Simulation summary

- NiB (Cmcm): r2SCAN (remark: metallic, and in good metals electrons carry most of the heat) Wiedemann–Franz electronic thermal conductivity at 300 K 75 W m⁻¹ K⁻¹, bulk modulus divided by modulus of rigidity 2.29, longitudinal wave velocity 7.76 km/s, speed of sound (transverse waves) 4.07 km/s, mean sound velocity v$_{m}$ 4.55 km/s, Debye temperature 681 K, minimum lattice thermal conductivity 2.2 W m⁻¹ K⁻¹
- ErOs2Si2 (I4/mmm): r2SCAN (remark: metallic, and in good metals electrons carry most of the heat) Wiedemann–Franz electronic thermal conductivity at 300 K 40 W m⁻¹ K⁻¹, bulk modulus divided by modulus of rigidity 2.05, longitudinal wave velocity 5.00 km/s, speed of sound (transverse waves) 2.72 km/s, mean sound velocity v$_{m}$ 3.03 km/s, Debye temperature 355 K, minimum lattice thermal conductivity 0.90 W m⁻¹ K⁻¹
- YCuZn (C2/m): r2SCAN (remark: metallic, and in good metals electrons carry most of the heat) Wiedemann–Franz electronic thermal conductivity at 300 K 21 W m⁻¹ K⁻¹, bulk modulus divided by modulus of rigidity 3.17, longitudinal wave velocity 4.24 km/s, speed of sound (transverse waves) 2.00 km/s, mean sound velocity v$_{m}$ 2.25 km/s, Debye temperature 253 K, minimum lattice thermal conductivity 0.65 W m⁻¹ K⁻¹
- SrPd$_{4}$P$_{2}$ (P4$_{2}$/mnm): r2SCAN (remark: metallic, and in good metals electrons carry most of the heat) Wiedemann–Franz electronic thermal conductivity at 300 K 15 W m⁻¹ K⁻¹, bulk modulus divided by modulus of rigidity 2.88, longitudinal wave velocity 4.70 km/s, speed of sound (transverse waves) 2.29 km/s, mean sound velocity v$_{m}$ 2.57 km/s, Debye temperature 299 K, minimum lattice thermal conductivity 0.79 W m⁻¹ K⁻¹
- C49 ZrSi$_{2}$: r2SCAN (remark: metallic, and in good metals electrons carry most of the heat) Wiedemann–Franz electronic thermal conductivity at 300 K 43 W m⁻¹ K⁻¹, bulk modulus divided by modulus of rigidity 1.30, longitudinal wave velocity 7.37 km/s, speed of sound (transverse waves) 4.54 km/s, mean sound velocity v$_{m}$ 5.01 km/s, Debye temperature 583 K, minimum lattice thermal conductivity 1.4 W m⁻¹ K⁻¹ [experimental value: Debye temperature 678 K]
- ScNi4Ga (Cmmm): r2SCAN (remark: metallic, and in good metals electrons carry most of the heat) Wiedemann–Franz electronic thermal conductivity at 300 K 49 W m⁻¹ K⁻¹, bulk modulus divided by modulus of rigidity 2.17, longitudinal wave velocity 6.04 km/s, speed of sound (transverse waves) 3.23 km/s, mean sound velocity v$_{m}$ 3.60 km/s, Debye temperature 456 K, minimum lattice thermal conductivity 1.3 W m⁻¹ K⁻¹
- Ta$_{2}$AlB (P6$_{3}$/mmc): r2SCAN (remark: metallic, and in good metals electrons carry most of the heat) Wiedemann–Franz electronic thermal conductivity at 300 K 60 W m⁻¹ K⁻¹, bulk modulus divided by modulus of rigidity 1.43, longitudinal wave velocity 5.63 km/s, speed of sound (transverse waves) 3.39 km/s, mean sound velocity v$_{m}$ 3.75 km/s, Debye temperature 453 K, minimum lattice thermal conductivity 1.1 W m⁻¹ K⁻¹
- V4ZnGaC2 (P-6m2): r2SCAN (remark: metallic, and in good metals electrons carry most of the heat) Wiedemann–Franz electronic thermal conductivity at 300 K 18 W m⁻¹ K⁻¹, bulk modulus divided by modulus of rigidity 1.46, longitudinal wave velocity 7.34 km/s, speed of sound (transverse waves) 4.39 km/s, mean sound velocity v$_{m}$ 4.86 km/s, Debye temperature 635 K, minimum lattice thermal conductivity 1.7 W m⁻¹ K⁻¹